First-principles data

* ordered Ba0.5Ca0.5Au3Ga [P4mm], (2+2) SL: AM05 (remark: doubtful: it includes the strain energy of another functional's geometry) formation energy from the elements -0.45 eV/atom
* ZnIn5Te8 [C2]: r²SCAN+rVV10 bulk modulus 22 GPa